Computed values

compound  space group  theory  remark  result
As1 Ba1 Ca1 H1  #186  PBEsol+D3  -  unit cell volume (Z = 2) 213.2 Å³
As3 P1 Te6  #6  rVV10  doubtful: the cells may differ in a second way, such as a distortion that only some of them made, so their differences needn't come from the stated change  cell volume 295.9 Å³; number of atoms in the cell 10
WHfSe4  P3m1  rev-vdW-DF2  -  cell volume V 136.1 Å³; number of atoms in the cell 6
Ba4 Bi1 Cl5  #71  r2SCAN+D3(BJ)-ATM  -  conventional cell volume 762.3 Å³; number of atoms in the cell 20
Ag1 As4 Ca2 Ni3  #115  r²SCAN  -  unit cell volume (10 atoms) 172.9 Å³; volume per atom 17.29 Å³
Ag3 Bi2 Sn5  #65  r2SCAN+rVV10  -  conventional cell volume (80 atoms) 2030 Å³
Al3 Ga1 O6  #8  PET-OMAD-S (machine-learned potential)  -  cell volume V 195.2 Å³; number of formula units Z 2
Li2MnAsO6  C2  r2SCAN+U  -  unit cell volume (20 atoms) 196.6 Å³
HT-TiPtGe  Pnma  r2SCAN+SOC  -  unit cell volume 186.4 Å³; number of formula units Z 4; volume per atom 15.54 Å³
Co1 P1 Se1  #61  r2SCAN+rVV10  -  unit-cell volume (24 atoms) 349.8 Å³
Li2Fe3OsO8  Cc  r2SCAN+U  -  unit-cell volume 582.4 Å³; number of formula units Z 4; volume per atom 10.40 Å³
O6 Os2 Sr1  #162  HISS  -  volume of the conventional unit cell (Z = 1) 123.3 Å³; volume per atom 13.70 Å³
Pb2SSe  P3m1  DFT-LDA  -  volume of the unit cell 126.7 Å³; number of atoms in the cell 4
Ge1 Sc1 Ta6  #63  r²SCAN  -  unit-cell volume (32 atoms) 588.8 Å³
C5H9NO6S  #2  r2SCAN+rVV10  -  conventional cell volume 410.5 Å³; number of formula units Z 2
B3N2Sb  I-4m2  PET-OMAD-S (machine-learned potential)  -  volume of the conventional unit cell 115.0 Å³; number of atoms in the cell 12; volume per atom 9.579 Å³
Au1 I6 Rb2 Sb1  #123  WC  -  cell volume V 406.2 Å³; number of formula units Z 1
tetragonal MoB  -  GGA-PBEsol  -  unit-cell volume 162.8 Å³; number of formula units Z 8
Bi2 Rh3 Sc2  #123  r²SCAN  -  cell volume 147.5 Å³; number of atoms in the cell 7
Nb1 Ni1 Ti1  #107  AM05  -  unit cell volume (6 atoms) 88.17 Å³
Co2 Ni1 Zn1 Zr4  #166  r²SCAN  -  volume of the unit cell (hexagonal axes, 24 atoms) 397.3 Å³
Ag1 Al6 In2 Zn1  #38  GGA-PBEsol  -  unit cell volume 383.6 Å³; number of formula units Z 2
Pb3 S1 Se3 Zn1  #38  PET-OMAD-S (machine-learned potential)  -  cell volume V (Z = 2) 431.1 Å³
C1 Cu1 Ni1 Sc2  #123  r²SCAN  -  unit cell volume 73.75 Å³; number of atoms in the cell 5
Al1 As3 In5 N3  #156  HSE  -  volume of the conventional unit cell 245.7 Å³; number of formula units Z 1
Si7 Zr1  #225  GAM  -  unit cell volume (Z = 4) 412.0 Å³; volume per atom 12.88 Å³
Cl3 Li1 Zn1  #36  r²SCAN  -  unit cell volume (Z = 4) 449.4 Å³
Ti3Ta3Al2C4  P-3m1  PET-OMat-S (machine-learned potential)  -  volume of the conventional unit cell (12 atoms) 157.8 Å³
Cu5 Ni6 Pd1  #71  r²SCAN  -  cell volume (24 atoms) 270.0 Å³
C1 Si9  #8  GGA-PBEsol  -  volume of the unit cell (20 atoms) 353.8 Å³; volume per atom 17.69 Å³
H1 N2 O2 P1 Ra2  #19  r2SCAN+D4  -  conventional cell volume 490.6 Å³; number of atoms in the cell 32
B2 In5 P1 Sb6  #160  PET-OMat-S (machine-learned potential)  -  conventional cell volume (hexagonal axes) 1239 Å³; number of atoms in the cell 42